Calculations on MgSiAsP (I2<sub>1</sub>2<sub>1</sub>2<sub>1</sub>, orthorhombic) with optB86b-vdW yield a volume per atom of 22.3 Å^3/atom. Calculations on the (11-20) surface of SrAg<sub>2</sub>Zn (R3m, rhombohedral) (slab thickness = 4.5 Å) with DFT-LDA yield a surface energy per unit area of 1.07 J/m².